Calculated properties

## Ga1 Na2 Se6 Tl1 (Cm)
GGA-PBEsol results
mean distance from the Na site to its first shell of neighbours: 3.424 Å